compound; space group; theory; unit cell volume (6 atoms) [Å³]; volume per atom [Å³]
TiAuZn; No. 194; DFT-r2SCAN; 96.51; 16.08